Calculated properties

| compound | space group | functional | remark | result |
|---|---|---|---|---|
| trigonal Bi<sub>4</sub>SiSe<sub>7</sub> | #164 | r²SCAN+rVV10 shifted to the HSE06 gap | - | calculated onset above band gap 0.41 eV; onset of direct absorption at 10 per μm 1.55 eV; direct absorption at 589 nm 40 per μm; efficiency of an ideal solar cell 0.5 μm thick by direct absorption 20.3 % |
| Fr<sub>2</sub>AgBi | Cmcm | r²SCAN shifted to the HSE06 gap + spin-orbit coupling | - | calculated onset above band gap 0.46 eV; onset of direct absorption at 10 per μm 1.68 eV; direct absorption at 589 nm 27 per μm; efficiency of an ideal solar cell 0.5 μm thick by direct absorption 18.0 % |
| ferberite (WFeO<sub>4</sub>) | - | r²SCAN+U shifted to the HSE06 gap | - | calculated onset above band gap 0.24 eV; onset of direct absorption at 10 per μm 3.75 eV; direct absorption at 589 nm 0.00 per μm; efficiency of an ideal solar cell 0.5 μm thick by direct absorption 13.0 % |
| triclinic SbICl<sub>6</sub> | #2 | r²SCAN+rVV10 shifted to the HSE06 gap | - | calculated onset above band gap 0.02 eV; onset of direct absorption at 10 per μm 2.62 eV; direct absorption at 589 nm 0.00 per μm; efficiency of an ideal solar cell 0.5 μm thick by direct absorption 15.9 % |
| hexagonal AlCoNd<sub>3</sub>S<sub>7</sub> | #173 | r²SCAN shifted to the HSE06 gap | 4f levels left out | calculated onset above band gap 0.20 eV; onset of direct absorption at 10 per μm 3.97 eV; direct absorption at 589 nm 0.67 per μm; efficiency of an ideal solar cell 0.5 μm thick by direct absorption 17.2 % |
| BaSr2CaTe4 | P2/m | r²SCAN shifted to the HSE06 gap + spin-orbit coupling | - | calculated onset above band gap 0.67 eV; onset of direct absorption at 10 per μm 3.14 eV; direct absorption at 589 nm 0.022 per μm; efficiency of an ideal solar cell 0.5 μm thick by direct absorption 7.5 % |
| Rb2TiPoS2 | Cmcm | r²SCAN+rVV10 shifted to the HSE06 gap | - | calculated onset above band gap 0.56 eV; onset of direct absorption at 10 per μm 2.10 eV; efficiency of an ideal solar cell 0.5 μm thick by direct absorption 18.0 % |
| orthorhombic UPa<sub>3</sub>N<sub>7</sub> | #63 | r²SCAN shifted to the HSE06 gap | - | calculated onset above band gap 0.39 eV; onset of direct absorption at 10 per μm 3.09 eV; direct absorption at 589 nm 0.00 per μm; efficiency of an ideal solar cell 0.5 μm thick by direct absorption 7.4 % |
| monoclinic FeBa<sub>2</sub>TeO<sub>6</sub> | #12 | r²SCAN+U shifted to the HSE06 gap | - | calculated onset above band gap 0.45 eV; onset of direct absorption at 10 per μm 4.67 eV; direct absorption at 589 nm 0.00 per μm; efficiency of an ideal solar cell 0.5 μm thick by direct absorption 5.6 % |
| tetragonal Bi<sub>2</sub>Ag<sub>2</sub>O<sub>2</sub>SeS | #99 | r²SCAN shifted to the HSE06 gap | - | calculated onset above band gap 0.35 eV; onset of direct absorption at 10 per μm 2.39 eV; direct absorption at 589 nm 4.4 per μm; efficiency of an ideal solar cell 0.5 μm thick by direct absorption 21.6 % |
| triclinic FeV<sub>5</sub>P<sub>6</sub>O<sub>24</sub> | #1 | r²SCAN+U shifted to the HSE06 gap | - | calculated onset above band gap 0.03 eV; onset of direct absorption at 10 per μm 2.03 eV; efficiency of an ideal solar cell 0.5 μm thick by direct absorption 11.5 % |
| orthorhombic NpAuRbS<sub>3</sub> | #63 | r²SCAN+rVV10 shifted to the HSE06 gap | - | calculated onset above band gap 0.10 eV; onset of direct absorption at 10 per μm 2.27 eV; direct absorption at 589 nm 2.4 per μm; efficiency of an ideal solar cell 0.5 μm thick by direct absorption 20.9 % |
| triclinic SnAg<sub>2</sub>BaSe<sub>3</sub>S | #1 | r²SCAN+rVV10 shifted to the HSE06 gap | - | calculated onset above band gap 1.22 eV; onset of direct absorption at 10 per μm 2.77 eV; direct absorption at 589 nm 0.71 per μm; efficiency of an ideal solar cell 0.5 μm thick by direct absorption 9.4 % |
| rhombohedral OsNa<sub>6</sub>O<sub>6</sub> | #148 | r²SCAN shifted to the HSE06 gap | - | calculated onset above band gap 0.02 eV; onset of direct absorption at 10 per μm 1.51 eV; direct absorption at 589 nm 0.00 per μm |
| monoclinic Ti<sub>2</sub>RhNa<sub>3</sub>S<sub>6</sub> | #12 | r²SCAN shifted to the HSE06 gap | - | calculated onset above band gap 0.03 eV; onset of direct absorption at 10 per μm 1.15 eV; efficiency of an ideal solar cell 0.5 μm thick by direct absorption 29.4 % |
| monoclinic YAgCsCl<sub>6</sub> | #5 | r²SCAN+rVV10 shifted to the HSE06 gap | - | calculated onset above band gap 0.10 eV; onset of direct absorption at 10 per μm 2.58 eV; direct absorption at 589 nm 0.17 per μm; efficiency of an ideal solar cell 0.5 μm thick by direct absorption 13.0 % |
| trigonal PdAcTeO<sub>6</sub> | #163 | r²SCAN shifted to the HSE06 gap | - | calculated onset above band gap 0.08 eV; direct absorption at 589 nm 0.00 per μm; efficiency of an ideal solar cell 0.5 μm thick by direct absorption 13.7 % |
| monoclinic Ni<sub>2</sub>AgK<sub>3</sub>F<sub>9</sub> | #12 | r²SCAN+U shifted to the HSE06 gap | - | calculated onset above band gap 0.02 eV; onset of direct absorption at 10 per μm 2.46 eV; direct absorption at 589 nm 3.8 per μm; efficiency of an ideal solar cell 0.5 μm thick by direct absorption 21.8 % |
| orthorhombic AlTe | #42 | r²SCAN+rVV10 shifted to the HSE06 gap | - | calculated onset above band gap 1.24 eV; onset of direct absorption at 10 per μm 3.00 eV; direct absorption at 589 nm 0.00 per μm; efficiency of an ideal solar cell 0.5 μm thick by direct absorption 4.4 % |
| monoclinic NdCeBr<sub>5</sub> | #11 | r²SCAN+rVV10 shifted to the HSE06 gap | 4f levels left out | calculated onset above band gap 0.44 eV; onset of direct absorption at 10 per μm 1.24 eV; direct absorption at 589 nm 3.8 per μm; efficiency of an ideal solar cell 0.5 μm thick by direct absorption 16.6 % |
| Fr2LiAs | Cmcm | r²SCAN+rVV10 shifted to the HSE06 gap | - | calculated onset above band gap 0.44 eV; onset of direct absorption at 10 per μm 2.13 eV; direct absorption at 589 nm 7.9 per μm; efficiency of an ideal solar cell 0.5 μm thick by direct absorption 19.8 % |
| orthorhombic VBeKSe<sub>3</sub> | #63 | r²SCAN shifted to the HSE06 gap | - | calculated onset above band gap 0.11 eV; onset of direct absorption at 10 per μm 1.34 eV; direct absorption at 589 nm 3.1 per μm; efficiency of an ideal solar cell 0.5 μm thick by direct absorption 29.4 % |
| trigonal Ra<sub>3</sub>PoSe<sub>2</sub> | #164 | r²SCAN shifted to the HSE06 gap + spin-orbit coupling | - | calculated onset above band gap 0.27 eV; onset of direct absorption at 10 per μm 2.87 eV; direct absorption at 589 nm 2.9 per μm; efficiency of an ideal solar cell 0.5 μm thick by direct absorption 19.1 % |
| orthorhombic IrBiCa<sub>2</sub>O<sub>8</sub> | #65 | r²SCAN shifted to the HSE06 gap | - | calculated onset above band gap 0.31 eV; onset of direct absorption at 10 per μm 1.63 eV; efficiency of an ideal solar cell 0.5 μm thick by direct absorption 23.6 % |
| CuPdCl4 | P-1 | r²SCAN+rVV10 shifted to the HSE06 gap | - | calculated onset above band gap 0.17 eV; onset of direct absorption at 10 per μm 2.88 eV; direct absorption at 589 nm 0.00 per μm; efficiency of an ideal solar cell 0.5 μm thick by direct absorption 9.6 % |
| triclinic TlMnC<sub>2</sub>O<sub>6</sub> | #2 | r²SCAN+U shifted to the HSE06 gap | - | calculated onset above band gap 0.06 eV; onset of direct absorption at 10 per μm 3.28 eV; direct absorption at 589 nm 0.00 per μm; efficiency of an ideal solar cell 0.5 μm thick by direct absorption 6.2 % |
| trigonal Tc<sub>2</sub>CuCsO<sub>8</sub> | #147 | r²SCAN shifted to the HSE06 gap | - | calculated onset above band gap 0.11 eV; onset of direct absorption at 10 per μm 2.00 eV; direct absorption at 589 nm 6.4 per μm; efficiency of an ideal solar cell 0.5 μm thick by direct absorption 20.7 % |
| BaSmTcN4 | P21/m | r²SCAN shifted to the HSE06 gap | 4f levels left out | calculated onset above band gap 0.37 eV; onset of direct absorption at 10 per μm 3.44 eV; direct absorption at 589 nm 0.00 per μm; efficiency of an ideal solar cell 0.5 μm thick by direct absorption 4.2 % |
| K<sub>2</sub>ZnPu<sub>3</sub>O<sub>12</sub> | P-1 | r²SCAN shifted to the HSE06 gap | - | calculated onset above band gap 0.00 eV; direct absorption at 589 nm 0.00 per μm; efficiency of an ideal solar cell 0.5 μm thick by direct absorption 13.1 % |
| monoclinic Bi<sub>2</sub>Ba<sub>6</sub>SbN | #14 | r²SCAN shifted to the HSE06 gap + spin-orbit coupling | - | calculated onset above band gap 0.25 eV; onset of direct absorption at 10 per μm 1.62 eV; direct absorption at 589 nm 31 per μm; efficiency of an ideal solar cell 0.5 μm thick by direct absorption 25.4 % |
| LiW6CCl18 | P1 | r²SCAN+U shifted to the HSE06 gap | - | calculated onset above band gap 0.04 eV; onset of direct absorption at 10 per μm 1.82 eV; direct absorption at 589 nm 8.4 per μm; efficiency of an ideal solar cell 0.5 μm thick by direct absorption 27.9 % |
| monoclinic Ga<sub>2</sub>Pt<sub>2</sub>NbTa | #6 | r²SCAN shifted to the HSE06 gap | - | calculated onset above band gap 0.06 eV; onset of direct absorption at 10 per μm 1.74 eV; direct absorption at 589 nm 23 per μm; efficiency of an ideal solar cell 0.5 μm thick by direct absorption 31.5 % |